First-principles data

lithium silver chloride (Li4AgCl5) [I4/mmm, No. 139], temperature: 300, carriers: holes, doping: 19; r²SCAN; AMSET-calculated p-type mobility at 300 K along the axis with the second-highest mobility 21 cm²/(V s); POP share of the total hole scattering rate at 300 K (pure crystal) 95 %; hole deformation potential 4.4 eV; ε_∞ (AMSET input) 3.2
perovskite potassium magnesium hydride, temperature: 300, carriers: holes, doping: 19; r²SCAN; AMSET-calculated p-type mobility at 300 K along the axis with the second-highest mobility 291 cm²/(V s); POP share of the total hole scattering rate at 300 K (pure crystal) 98 %; inverse hole lifetime due to polar phonons in the impurity-free crystal at 300 K 7.8 per ps; hole mobility at p = 10¹⁹ cm⁻³ and 300 K (AMSET) 69 cm²/(V s); p-type conductivity at p = 10¹⁹ cm⁻³ and 300 K (AMSET) 110 S/cm; p-type zT_max at 300 K for an assumed κ_lat 0.58